Computed values

- tetragonal ZnVGd$_2$As$_2$O$_2$ (P$\bar{4}$m2, tetragonal): DFT-HSE06 calculated gap of one spin 2.02 eV
- monoclinic NiMgAs$_2$O$_7$ (P2$_1$/c, monoclinic): r2SCAN+U hole mass (along b) 11 m_e, hole mass (at 13° from a) 13 m_e
- YMg3Pd (P21/m): DFT-r2SCAN mean Bader charge (Y) 1.50 e, mean Bader charge (Mg) 0.71 e, mean Bader charge (Pd) -3.65 e
- inverse perovskite Ba$_3$GeO (Pnma, orthorhombic): r2SCAN+rVV10 mean phonon frequency (Ba) 80 cm-1, mean phonon frequency (Ge) 102 cm-1, mean phonon frequency (O) 243 cm-1
- trigonal LiInNpBr$_6$ (lithium indium neptunium bromide) (P$\bar{3}$1c, trigonal): r2SCAN+U formation energy -1.47 eV/atom
- orthorhombic W-Ni-Pt compound WNiPt (001) surface (Imm2, orthorhombic), spin-unpolarized: DFT-r2SCAN surface energy 2.77 J/m2
- orthorhombic Ba$_2$Cu$_3$O$_5$ (barium copper oxide) (Cmmm, orthorhombic): DFT-r2SCAN highest phonon frequency 614 cm-1, highest longitudinal phonon frequency at gamma 614 cm-1, mean phonon frequency 258 cm-1, Debye temperature of the mean phonon frequency 495 K, widest phonon gap 0 cm-1, zero point energy 48.0 meV/atom
- CuAl2-type FeGe$_2$: PBEsol with spin-orbit coupling, self-consistent self-consistent anisotropy constant K in PBEsol -1.09 MJ/m³, self-consistent anisotropy energy per magnetic atom in PBEsol -0.2926 meV
- Na2InSn2Cl7 (Imm2): DFT-HSE06 calculated band gap 2.68 eV
- hexagonal Ce-Mg-Ga compound CeMgGa (P$\bar{6}$2m, hexagonal): DFT-r2SCAN nearest neighbours (Mg–Ga) 2.90 Å, nearest neighbours (Ce–Ga) 3.17 Å
- HfTaFe2 (P4/mmm): DFT-r2SCAN mean Bader basin volume (Hf) 13.3 Å³, mean Bader basin volume (Ta) 15.6 Å³, mean Bader basin volume (Fe) 15.3 Å³
- monoclinic YBiS$_3$ (yttrium bismuth sulfide) (P2$_1$/m, monoclinic): HSE06+SOC undoped Seebeck coefficient (900 K) 102 μV/K